[r2SCAN+U+rVV10] CrF5 [Pnma]: hole effective mass along the a axis = 4.4 m_e